Computed values

Crystal  Symmetry  Theory  Result
Ni2PdTe6  P-31m, trigonal  r²SCAN+rVV10  Fermi-level DOS projected onto Ni 3d orbitals (per eV per Ni atom) 0.51; Fermi-level DOS projected onto Pd 4d orbitals (per eV per Pd atom) 0.28; Fermi-level DOS projected onto Te 5s orbitals (per eV per Te atom) 0.028; Fermi-level DOS projected onto Te 5p orbitals (per eV per Te atom) 0.42
Hf3CoC  Cmcm, orthorhombic  r2SCAN  Fermi-level DOS projected onto Hf 5d orbitals (per eV per Hf atom) 0.57; Fermi-level DOS projected onto Co 3d orbitals (per eV per Co atom) 0.47; Fermi-level DOS projected onto C 2p orbitals (per eV per C atom) 0.12
Ba6PdAgAu2  R3, rhombohedral  r2SCAN  Fermi-level DOS projected onto Ba 5d orbitals (per eV per Ba atom) 0.68; Fermi-level DOS projected onto Pd 4d orbitals (per eV per Pd atom) 0.046; Fermi-level DOS projected onto Ag 4d orbitals (per eV per Ag atom) 0.015; Fermi-level DOS projected onto Au 5d orbitals (per eV per Au atom) 0.021
MgRuAl11  C2/m, monoclinic  r2SCAN  Fermi-level DOS projected onto Ru 4d orbitals (per eV per Ru atom) 0.62; Fermi-level DOS projected onto Al 3p orbitals (per eV per Al atom) 0.25
SnP4  P2_1/c, monoclinic  r2SCAN  Fermi-level DOS projected onto Sn 5s orbitals (per eV per Sn atom) 0.040; Fermi-level DOS projected onto Sn 5p orbitals (per eV per Sn atom) 0.21; Fermi-level DOS projected onto P 3p orbitals (per eV per P atom) 0.11
Mg5Al9  R-3m, rhombohedral  r2SCAN  Fermi-level DOS projected onto Al 3p orbitals (per eV per Al atom) 0.32
Ir2GeSi  Pmn2_1, orthorhombic  r2SCAN  Fermi-level DOS projected onto Ir 5d orbitals (per eV per Ir atom) 0.59; Fermi-level DOS projected onto Ge 4s orbitals (per eV per Ge atom) 0.052; Fermi-level DOS projected onto Ge 4p orbitals (per eV per Ge atom) 0.30; Fermi-level DOS projected onto Si 3p orbitals (per eV per Si atom) 0.27
TaFe3  Fm-3m, cubic  r2SCAN  Fermi-level DOS projected onto Ta 5d orbitals (per eV per Ta atom) 0.58; Fermi-level DOS projected onto Fe 3d orbitals (per eV per Fe atom) 0.41
Ti2NiPdCu2Al2  P-4m2, tetragonal  r2SCAN  Fermi-level DOS projected onto Ti 3d orbitals (per eV per Ti atom) 0.94; Fermi-level DOS projected onto Ni 3d orbitals (per eV per Ni atom) 0.42; Fermi-level DOS projected onto Pd 4d orbitals (per eV per Pd atom) 0.17; Fermi-level DOS projected onto Cu 3d orbitals (per eV per Cu atom) 0.15; Fermi-level DOS projected onto Al 3p orbitals (per eV per Al atom) 0.24
Co2Rh3Ir4  C2/m  r2SCAN  Fermi-level DOS projected onto Co 3d orbitals (per eV per Co atom) 1.08; Fermi-level DOS projected onto Rh 4d orbitals (per eV per Rh atom) 0.97; Fermi-level DOS projected onto Ir 5d orbitals (per eV per Ir atom) 0.95
Sc6Pt5Ge  P2/m  r2SCAN  Fermi-level DOS projected onto Sc 3d orbitals (per eV per Sc atom) 0.49; Fermi-level DOS projected onto Pt 5d orbitals (per eV per Pt atom) 0.23; Fermi-level DOS projected onto Ge 4s orbitals (per eV per Ge atom) 0.047; Fermi-level DOS projected onto Ge 4p orbitals (per eV per Ge atom) 0.31
Hf6AuAl2  P-62m, hexagonal  r2SCAN  Fermi-level DOS projected onto Hf 5d orbitals (per eV per Hf atom) 0.79; Fermi-level DOS projected onto Au 5d orbitals (per eV per Au atom) 0.081; Fermi-level DOS projected onto Al 3p orbitals (per eV per Al atom) 0.19
Ti3CoPt2  P4/mmm  r2SCAN  Fermi-level DOS projected onto Ti 3d orbitals (per eV per Ti atom) 1.21; Fermi-level DOS projected onto Co 3d orbitals (per eV per Co atom) 0.32; Fermi-level DOS projected onto Pt 5d orbitals (per eV per Pt atom) 0.31
CeSmN2  R-3m, rhombohedral  r2SCAN  Fermi-level DOS projected onto Ce 5d orbitals (per eV per Ce atom) 0.17; Fermi-level DOS projected onto Ce 4f orbitals (per eV per Ce atom) 1.55; Fermi-level DOS projected onto Sm 5d orbitals (per eV per Sm atom) 0.27; Fermi-level DOS projected onto N 2p orbitals (per eV per N atom) 0.032
La2CuZnAs2O2  P-4m2, tetragonal  r2SCAN  Fermi-level DOS projected onto O 2p orbitals (per eV per O atom) 0.038
Ta4WIr5  P4/mmm, tetragonal  r2SCAN  Fermi-level DOS projected onto Ta 5d orbitals (per eV per Ta atom) 0.85; Fermi-level DOS projected onto W 5d orbitals (per eV per W atom) 0.71; Fermi-level DOS projected onto Ir 5d orbitals (per eV per Ir atom) 0.36
Pt3Se2  R32, rhombohedral  r2SCAN  Fermi-level DOS projected onto Pt 5d orbitals (per eV per Pt atom) 0.39; Fermi-level DOS projected onto Se 4p orbitals (per eV per Se atom) 0.26
HfPtZn  P-62m, hexagonal  r2SCAN  Fermi-level DOS projected onto Hf 5d orbitals (per eV per Hf atom) 0.81; Fermi-level DOS projected onto Pt 5d orbitals (per eV per Pt atom) 0.16; Fermi-level DOS projected onto Zn 3d orbitals (per eV per Zn atom) 0.010
TaMn2Fe5  I4/mmm  r2SCAN  Fermi-level DOS projected onto Ta 5d orbitals (per eV per Ta atom) 0.23; Fermi-level DOS projected onto Mn 3d orbitals (per eV per Mn atom) 0.66; Fermi-level DOS projected onto Fe 3d orbitals (per eV per Fe atom) 0.54
Mn2Co2RhPtAl2  P-4m2, tetragonal  r2SCAN  Fermi-level DOS projected onto Mn 3d orbitals (per eV per Mn atom) 0.35; Fermi-level DOS projected onto Co 3d orbitals (per eV per Co atom) 0.31; Fermi-level DOS projected onto Rh 4d orbitals (per eV per Rh atom) 0.31; Fermi-level DOS projected onto Pt 5d orbitals (per eV per Pt atom) 0.12; Fermi-level DOS projected onto Al 3p orbitals (per eV per Al atom) 0.17
Mg2Ag12Ga7  P-3, trigonal  r2SCAN  Fermi-level DOS projected onto Ag 4d orbitals (per eV per Ag atom) 0.067; Fermi-level DOS projected onto Ga 4s orbitals (per eV per Ga atom) 0.095; Fermi-level DOS projected onto Ga 4p orbitals (per eV per Ga atom) 0.51
CrCoIr2  Pmm2  r2SCAN  Fermi-level DOS projected onto Cr 3d orbitals (per eV per Cr atom) 0.72; Fermi-level DOS projected onto Co 3d orbitals (per eV per Co atom) 0.95; Fermi-level DOS projected onto Ir 5d orbitals (per eV per Ir atom) 0.50
NiCu8Zn3  Pm, monoclinic  r2SCAN  Fermi-level DOS projected onto Ni 3d orbitals (per eV per Ni atom) 0.63; Fermi-level DOS projected onto Cu 3d orbitals (per eV per Cu atom) 0.094; Fermi-level DOS projected onto Zn 3d orbitals (per eV per Zn atom) 0.009
CaAg2Zn2  I4/mmm, tetragonal  r2SCAN  Fermi-level DOS projected onto Ca 3d orbitals (per eV per Ca atom) 0.62; Fermi-level DOS projected onto Ag 4d orbitals (per eV per Ag atom) 0.040; Fermi-level DOS projected onto Zn 3d orbitals (per eV per Zn atom) 0.005
Nb5Co  Cmmm  r2SCAN  Fermi-level DOS projected onto Nb 4d orbitals (per eV per Nb atom) 0.83; Fermi-level DOS projected onto Co 3d orbitals (per eV per Co atom) 0.44
Ni4Zn  I4/m  r2SCAN  Fermi-level DOS projected onto Ni 3d orbitals (per eV per Ni atom) 0.88; Fermi-level DOS projected onto Zn 3d orbitals (per eV per Zn atom) 0.014
NdRu2B2  Fddd, orthorhombic  r2SCAN  Fermi-level DOS projected onto Nd 5d orbitals (per eV per Nd atom) 0.27; Fermi-level DOS projected onto Ru 4d orbitals (per eV per Ru atom) 0.56; Fermi-level DOS projected onto B 2p orbitals (per eV per B atom) 0.17
V4Cr3Pt  P4/mmm, tetragonal  r2SCAN  Fermi-level DOS projected onto V 3d orbitals (per eV per V atom) 0.83; Fermi-level DOS projected onto Cr 3d orbitals (per eV per Cr atom) 0.26; Fermi-level DOS projected onto Pt 5d orbitals (per eV per Pt atom) 0.40
Mg5Si3  P4/ncc, tetragonal  r2SCAN  Fermi-level DOS projected onto Si 3p orbitals (per eV per Si atom) 0.41
ScZr5C6  C2/m, monoclinic  r2SCAN  Fermi-level DOS projected onto Sc 3d orbitals (per eV per Sc atom) 0.15; Fermi-level DOS projected onto Zr 4d orbitals (per eV per Zr atom) 0.13; Fermi-level DOS projected onto C 2p orbitals (per eV per C atom) 0.33
BaZnAl  P-6m2  r2SCAN  Fermi-level DOS projected onto Ba 5d orbitals (per eV per Ba atom) 0.66; Fermi-level DOS projected onto Zn 3d orbitals (per eV per Zn atom) 0.014; Fermi-level DOS projected onto Al 3p orbitals (per eV per Al atom) 1.11
LiPd2Sn  Fm-3m, cubic  r2SCAN  Fermi-level DOS projected onto Pd 4d orbitals (per eV per Pd atom) 0.29; Fermi-level DOS projected onto Sn 5s orbitals (per eV per Sn atom) 0.073; Fermi-level DOS projected onto Sn 5p orbitals (per eV per Sn atom) 0.59